DFT results

- TlHS [P21]: a calculation of effective masses (r²SCAN on HSE06+D3's structure, without spin-orbit coupling) average hole effective mass 0.39 m0, conduction-band density of states effective mass 0.81 m0, electron effective mass in the lightest direction 0.31 m0, electron effective mass in the heaviest direction 0.95 m0, CB to CB+1 separation ΔE at the CBM k-point 0.79 eV, hole DOS mass 0.61 m0
- trigonal calcium magnesium antimonide CaMg2Sb2 [P-3m1]: r²SCAN, averaged at 300 K average hole effective mass 0.32 m0
- tetragonal BiNbO4 (bismuth niobate) [I41/a]: r²SCAN, averaged at 300 K average hole effective mass 1.56 m0
- rhombohedral NaTaO3 (sodium tantalate) [R-3c]: r²SCAN+rVV10, averaged at 300 K average hole effective mass 3.839 m0
- monoclinic CaIn2O4 (calcium indate) [Cm]: r²SCAN, averaged at 300 K average hole effective mass 3.148 m0
- Na2ZnSnS4 [I-4]: r²SCAN, averaged at 300 K average hole effective mass 0.96 m0
- orthorhombic Al2SiCN2 [Imm2]: r²SCAN, averaged at 300 K average hole effective mass 0.73 m0
- cubic potassium thallium fluoride K3TlF4 [Pm-3m]: a calculation of effective masses (r²SCAN on HSE06's structure, without spin-orbit coupling) average hole effective mass 0.63 m0, conduction-band density of states effective mass 2.05 m0, electron effective mass in the lightest direction 0.75 m0, electron effective mass in the heaviest direction 0.75 m0, CB to CB+1 separation ΔE at the CBM k-point 1.58 eV, hole DOS mass 0.61 m0
- rhombohedral thallium strontium sulfide Tl2SrS2 [R-3m]: r²SCAN, averaged at 300 K average hole effective mass 0.43 m0
- Tl2O [R-3m]: r²SCAN, averaged at 300 K average hole effective mass 0.33 m0
- cadmium metagermanate ilmenite [R-3]: r²SCAN, averaged at 300 K average hole effective mass 3.03 m0
- TlSr2SbO6 [R-3]: r²SCAN, averaged at 300 K average hole effective mass 2.37 m0
- monoclinic thallium cadmium hafnium selenide Tl2CdHfSe4 [C2/c]: r²SCAN+rVV10, averaged at 300 K average hole effective mass 0.26 m0
- MgZnAs4 [F222]: r²SCAN+rVV10, averaged at 300 K average hole effective mass 0.34 m0
- monoclinic La3ONSe2 [C2/m]: a calculation of effective masses (r²SCAN on HSE06's structure, without spin-orbit coupling) average hole effective mass 2.92 m0, conduction-band density of states effective mass 1.21 m0, electron effective mass in the lightest direction 0.52 m0, electron effective mass in the heaviest direction 2.54 m0, CB to CB+1 separation ΔE at the CBM k-point 0.49 eV, hole DOS mass 4.58 m0
- KLaSnSe3 [Pnma]: a calculation of effective masses (r²SCAN on HSE06's structure, without spin-orbit coupling) average hole effective mass 0.46 m0, conduction-band density of states effective mass 0.93 m0, electron effective mass in the lightest direction 0.22 m0, CB to CB+1 separation ΔE at the CBM k-point 0.01 eV, hole DOS mass 0.73 m0, lowest hole effective mass in any crystal direction 0.27 m0
- cubic sodium palladium hydride Na2PdH6 [Fm-3m]: r²SCAN, averaged at 300 K average hole effective mass 1.12 m0
- Tl2CaSe2 [R-3m]: r²SCAN+rVV10, averaged at 300 K average hole effective mass 0.30 m0
- CuAlGe2As4 [I-4]: a calculation of effective masses (r²SCAN on HSE06's structure, without spin-orbit coupling) average hole effective mass 0.36 m0, conduction-band density of states effective mass 0.19 m0, electron effective mass in the lightest direction 0.15 m0, electron effective mass in the heaviest direction 0.16 m0, CB to CB+1 separation ΔE at the CBM k-point 0.62 eV, hole DOS mass 0.75 m0
- rhombohedral MoTe2 (molybdenum ditelluride) [R3m]: a calculation of effective masses (r²SCAN on HSE06+D3's structure, without spin-orbit coupling) average hole effective mass 1.32 m0, conduction-band density of states effective mass 1.55 m0, electron effective mass in the lightest direction 0.40 m0, electron effective mass in the heaviest direction 0.52 m0, CB to CB+1 separation ΔE at the CBM k-point 1.06 eV, hole DOS mass 2.39 m0
- SbSeI [Pnma]: r²SCAN, averaged at 300 K average hole effective mass 1.06 m0
- orthorhombic ordered SnSe0.5S0.5 [Pmc21]: r²SCAN, averaged at 300 K average hole effective mass 0.37 m0
- orthorhombic ordered Hg2AsI0.5Cl0.5 [Pmma]: r²SCAN+D4, averaged at 300 K average hole effective mass 0.44 m0
- tetragonal Ca6SiN2Se [P4/mmm]: a calculation of effective masses (r²SCAN on HSE06's structure, without spin-orbit coupling) average hole effective mass 0.42 m0, conduction-band density of states effective mass 0.43 m0, electron effective mass in the lightest direction 0.31 m0, electron effective mass in the heaviest direction 0.76 m0, CB to CB+1 separation ΔE at the CBM k-point 0.05 eV, hole DOS mass 0.85 m0
- hexagonal ordered BSe0.5S0.5 [P63mc]: r²SCAN, averaged at 300 K average hole effective mass 0.73 m0
- tetragonal Tl5Se2I [I4/mcm]: PBE, averaged at 300 K average hole effective mass 0.427 m0
- double perovskite Ba2CaTeO6: a calculation of effective masses (r²SCAN on HSE06's structure, without spin-orbit coupling) average hole effective mass 2.49 m0, conduction-band density of states effective mass 0.48 m0, electron effective mass in the lightest direction 0.49 m0, electron effective mass in the heaviest direction 0.49 m0, CB to CB+1 separation ΔE at the CBM k-point 1.03 eV, hole DOS mass 7.91 m0
- tetragonal ordered Cd0.5Zn0.5SiAs2 [I-4]: a calculation of effective masses (r²SCAN on HSE06's structure, without spin-orbit coupling) average hole effective mass 0.41 m0, conduction-band density of states effective mass 0.10 m0, electron effective mass in the lightest direction 0.11 m0, electron effective mass in the heaviest direction 0.11 m0, CB to CB+1 separation ΔE at the CBM k-point 0.28 eV, hole DOS mass 0.53 m0
- CdCl2 [R-3m]: r²SCAN+rVV10, averaged at 300 K average hole effective mass 1.696 m0
- orthorhombic thallium indium iodide TlIn3I4 [Pmm2]: r²SCAN+rVV10, averaged at 300 K average hole effective mass 0.35 m0
- rhombohedral MgCd2TeO6 [R3]: a calculation of effective masses (r²SCAN on HSE06's structure, without spin-orbit coupling) average hole effective mass 5.43 m0, conduction-band density of states effective mass 0.27 m0, electron effective mass in the lightest direction 0.26 m0, electron effective mass in the heaviest direction 0.29 m0, CB to CB+1 separation ΔE at the CBM k-point 4.10 eV, hole DOS mass 16.52 m0
- tetragonal Sr2YTaO6 (strontium yttrium tantalate) [I4/m]: a calculation of effective masses (r²SCAN on HSE06's structure, without spin-orbit coupling) average hole effective mass 3.44 m0, conduction-band density of states effective mass 2.87 m0, electron effective mass in the lightest direction 0.55 m0, electron effective mass in the heaviest direction 1.15 m0, CB to CB+1 separation ΔE at the CBM k-point 0.00 eV, hole DOS mass 17.67 m0